Computed values

Co2Rh3Ru3 (space group R-3m)
functional: DFT-PBEsol
cell volume (hexagonal axes): 307.3 Å³
number of formula units Z: 3

Zr3Sc6SO2 (space group C2/m)
functional: DFT-HSE06
volume of the unit cell: 456.6 Å³
number of formula units Z: 2
volume per atom: 19.03 Å³